PET-OMat-S (machine-learned potential) predicts that trigonal Cs₂TiF₆ (space group P3̄m1) has a volume of the conventional unit cell (Z = 1) of 177.7 Å³. r2SCAN+U gives O'3-NaNiO2 (space group C2/m) a unit cell volume of 78.64 Å³ and a number of atoms in the cell of 8.